Computed values

With PBEsol+DMFT, we obtain for RuCoGa<sub>2</sub> (Fm-3m, no. 225) a coefficient of the T-linear term in the electronic heat capacity of 4.008 mJ/(mol K²).